DFT results

CoMn₅ (space group P6̄2m) was studied in PBEsol+DMFT, where its Sommerfeld coefficient γ equals 24.102 mJ/(mol K²). Within PBEsol+DMFT, MnSiAl₂ (space group I4/mmm) is found to have a Sommerfeld coefficient γ of 58.56 mJ/(mol K²). Within PBEsol+DMFT, Al₃Pd₂Hf₃ (space group P6̄2m) is found to have a Sommerfeld coefficient γ of 11.128 mJ/(mol K²). Within PBEsol+DMFT, cubic Co₃Se₄ is found to have a Sommerfeld coefficient γ of 17.927 mJ/(mol K²). Co3Pt5 (space group P4/mmm) was studied in PBEsol+DMFT, where its Sommerfeld coefficient γ equals 130.56 mJ/(mol K²). Within PBEsol+DMFT, V₄Ta (space group I4/m) is found to have a Sommerfeld coefficient γ of 26.975 mJ/(mol K²). Within PBEsol+DMFT, Co₆IrTa (space group P4/mmm) is found to have a Sommerfeld coefficient γ of 59.552 mJ/(mol K²). Within PBEsol+DMFT, TiWAs2 (space group Pmc21) is found to have a Sommerfeld coefficient γ of 3.352 mJ/(mol K²). TiMoSi2 (space group Pmm2) was studied in PBEsol+DMFT, where its Sommerfeld coefficient γ equals 4.616 mJ/(mol K²). CoFe₂Si (space group I4/mmm) was studied in PBEsol+DMFT, where its Sommerfeld coefficient γ equals 90.28 mJ/(mol K²). NiCo₂Si₂ (space group P3m1) was studied in PBEsol+DMFT, where its Sommerfeld coefficient γ equals 39.580 mJ/(mol K²). Within PBEsol+DMFT, AgCuV₃ (space group Cmcm) is found to have a Sommerfeld coefficient γ of 14.625 mJ/(mol K²). Within PBEsol+DMFT, Ga₅FeHf (space group P4/mmm) (-1.2% uniaxial strain along [100]) is found to have a Sommerfeld coefficient γ of 7.147 mJ/(mol K²). Within PBEsol+DMFT, SnNbHfS₆ (space group Cm) is found to have a Sommerfeld coefficient γ of 6.858 mJ/(mol K²). Within PBEsol+DMFT, HfZr2TiN4 (space group Pmm2) is found to have a Sommerfeld coefficient γ of 7.608 mJ/(mol K²). Within PBEsol+DMFT, Mo2ZrS3Te3 (space group P3m1) is found to have a Sommerfeld coefficient γ of 10.206 mJ/(mol K²).